Compound & Symmetry & Theory & Result \\
\hline
triclinic W$_7$TiCa$_{23}$PoO$_{48}$ & P-1 & r²SCANh & unit-cell volume 1023 Å³; number of formula units Z 1 \\
IrSeI & C2/m & r²SCAN+rVV10 & cell volume 303.4 Å³; number of atoms in the cell 12 \\
monoclinic SnIn$_3$Ag$_3$Sb & Pm & PET-MAD-S 1.6 (machine-learned potential) & unit-cell volume (Z = 1) 190.6 Å³ \\
Rb2KAuSe2 & R3m & r²SCAN+rVV10 & unit cell volume (hexagonal axes, Z = 3) 641.0 Å³ \\
LuCu3S3 & C2/m & DFT-PBE & cell volume V (Z = 4) 517.2 Å³ \\
orthorhombic Ba2ThPd3 & #71 & DFT (r2SCAN) & unit cell volume 344.2 Å³; number of formula units Z 2 \\
orthorhombic Ni$_3$K$_2$S$_4$ & Fmmm & DFT (r2SCAN) & unit cell volume 751.0 Å³; number of formula units Z 4 \\
orthorhombic PdBaO$_2$ & Pnma & HSEsol & volume of the conventional unit cell (16 atoms) 291.7 Å³ \\